Simulation summary

Formula & Symmetry & Case & Method & Result \\
\hline
titanium oxybromide & Pmmn & - & r2SCAN & E_f -2.40 eV atom⁻¹ \\
C2HNBr3 & P-1 & - & r2SCAN+D4 & total magnetic moment per atom 0.00 μB/atom \\
Na2LuZn3Ge3 & P3m1 & - & r2SCAN & spin polarization of the current (negative for minority spin) 0.0 %; minimum plasma frequency over all directions 3.00 eV; maximum plasma frequency over all directions 3.48 eV; resistivity × mean free path (ρλ) 27.6 10⁻¹⁶ Ω m²; ρ × λ (best axis) 26.6 10⁻¹⁶ Ω m²; ρλ figure of merit along the least favorable axis 30.0 10⁻¹⁶ Ω m² \\
ZrTe5 & Cmcm & sheet, 1 layer & r2SCAN+D3(BJ) & cleavage energy 0.28 J/m² \\